According to r2SCAN, C1 Co2 Ga1 La1 (space group Cmcm, #63) has a conventional cell volume (Z = 4) of 303.4 Å³.

At the r2SCAN level, F4 Sr1 Zn1 (space group I4/mcm, #140) shows a cell volume of 340.8 Å³, a number of formula units Z of 4 and a volume per atom of 14.20 Å³.

At the PBE+D3(BJ) level, Y2GeI2 (space group R-3m) shows a conventional cell volume (hexagonal axes, Z = 3) of 475.4 Å³ and a volume per atom of 31.69 Å³.

According to r2SCAN, In2 N1 Ti3 (space group R3m, #160) has a unit-cell volume (hexagonal axes, 18 atoms) of 297.4 Å³.

According to r2SCAN, Li2 O4 Ti1 V1 (space group P-1, #2) has a cell volume V (Z = 2) of 138.1 Å³.

At the MACE-MPA-0 (machine-learned potential) level, C1 Te1 Zn3 (space group Pmmm, #47) shows a conventional cell volume (Z = 1) of 93.35 Å³.

At the PBEsol level, ilmenite-type MnGeO3 (space group R-3) shows a volume of the conventional unit cell (hexagonal axes) of 310.9 Å³ and a number of formula units Z of 6.

According to HSE06, Mn3 O8 Ta2 (space group I4_1/a, #88) has a volume of the unit cell of 1247 Å³ and a number of atoms in the cell of 104.

According to PBEsol, Au2In3Sb (space group R3m) has a cell volume (hexagonal axes) of 431.1 Å³, a number of formula units Z of 3 and a volume per atom of 23.95 Å³.

At the r2SCAN level, MgCu4P3 (space group P4/mmm) shows a volume of the conventional unit cell of 112.9 Å³, a number of formula units Z of 1 and a volume per atom of 14.11 Å³.

According to PBEsol, AlGa5PAs2Sb3 (space group Cm) has a unit cell volume of 603.1 Å³ and a number of atoms in the cell of 24.

According to r2SCAN, Cr6 Si1 Sn1 (space group P-3, #147) has a volume of the unit cell of 296.7 Å³ and a number of formula units Z of 3.

At the PBEsol level, lithium indium disulfide (space group P3m1, #156) shows a unit cell volume (4 atoms) of 89.96 Å³.

At the r2SCAN level, YPdPt (space group Cmcm) shows a unit cell volume of 227.3 Å³ and a number of atoms in the cell of 12.

According to r2SCAN, bismuth vanadium tetraoxide (space group C2/m, #12) has a unit cell volume (48 atoms) of 757.5 Å³ and a volume per atom of 15.78 Å³.

According to SevenNet-0 (machine-learned potential), Hf2Ta5C7 (space group I4/mmm) has a unit-cell volume of 323.9 Å³, a number of formula units Z of 2 and a volume per atom of 11.57 Å³.

According to BEEF-vdW, Nb3 O6 Sn1 (space group P6_322, #182) has a conventional cell volume (Z = 2) of 290.5 Å³ and a volume per atom of 14.52 Å³.

At the r2SCAN level, La1 Ni1 Ru1 Si2 (space group I-4m2, #119) shows a unit-cell volume (Z = 2) of 170.5 Å³.

According to r2SCAN, Mg2ScNb3N6 (space group C2/m) has a unit-cell volume of 254.2 Å³ and a number of formula units Z of 2.

According to r2SCAN, C1 N1 Ti3 (space group P3_112, #151) has a unit cell volume (Z = 6) of 349.8 Å³ and a volume per atom of 11.66 Å³.

According to r2SCAN, LuSc3N2O3 (space group Cm) has a cell volume V of 230.9 Å³ and a number of atoms in the cell of 18.

At the r2SCAN level, Cd2 Eu1 P2 (space group P-3m1, #164) shows a unit cell volume of 115.8 Å³ and a number of atoms in the cell of 5.

According to HSE06, Al3 N1 P1 Sb1 (space group P3m1, #156) has a unit-cell volume (12 atoms) of 231.1 Å³.

At the HSE06 level, dizinc titanate (space group I-42d, #122) shows a unit cell volume (Z = 4) of 354.2 Å³ and a volume per atom of 12.65 Å³.

According to r2SCAN, Hf1 Mo1 N3 (space group Cmcm, #63) has a unit cell volume of 210.0 Å³ and a number of formula units Z of 4.

According to PBEsol, Ba1 Nb2 O6 Sr1 (space group P4/mmm, #123) has a conventional cell volume of 132.6 Å³ and a number of formula units Z of 1.

According to r2SCAN+rVV10, Ba5 H2 O6 (space group P-3m1, #164) has a conventional cell volume of 245.3 Å³ and a number of atoms in the cell of 13.

At the r2SCAN level, ThPdIn (space group P-62m) shows a cell volume of 210.0 Å³ and a number of formula units Z of 3.

According to PET-MAD-S 1.6 (machine-learned potential), Al4 Au1 Ga2 La1 (space group P4/mmm, #123) has a volume of the conventional unit cell (Z = 1) of 154.6 Å³ and a volume per atom of 19.32 Å³.

At the r2SCAN+rVV10 level, Ag1 Pt1 (space group P-6m2, #187) shows a cell volume of 31.64 Å³ and a number of atoms in the cell of 2.

At the r2SCAN level, Cd1 Mg4 Se6 Zn1 (space group C2, #5) shows a volume of the unit cell (24 atoms) of 495.7 Å³.

At the r2SCAN level, beryllium monoxide (space group I4_1md, #109) shows a unit cell volume (8 atoms) of 69.20 Å³.